formula; space group; functional; result
tetragonal ordered BeTe0.5Se0.5; I-42d, no. 122; r²SCAN+rVV10; unit cell volume (16 atoms) 313.8 Å³
CsCl-type RuSc; -; MACE-MPA-0 (a learned potential that was trained on PBE), at its own relaxed structure and not DFT's; "unit cell volume (2 atoms) 33.26 Å³; volume per atom 16.63 Å³"
tetragonal GeHfTe; P4/nmm, no. 129; r2SCAN; "unit cell volume 142.5 Å³; number of atoms in the cell 6"
rhombohedral MnO3Zr; R3c, no. 161; PBE; "unit cell volume (hexagonal axes) 368.5 Å³; number of formula units Z 6"
VW2NbC4; Cmmm; PET-MAD-S 1.6 (machine-learned potential); unit cell volume (16 atoms) 163.9 Å³
monoclinic GeSi5W3; C2, no. 5; PBEsol; "unit cell volume 245.1 Å³; number of atoms in the cell 18"
trigonal InLaN5Sc3; P3, no. 143; r2SCAN; "unit cell volume 1106 Å³; number of atoms in the cell 80; volume per atom 13.82 Å³"
tetragonal InPt6Sc; P4/mmm, no. 123; r2SCAN; "unit cell volume 127.7 Å³; number of atoms in the cell 8"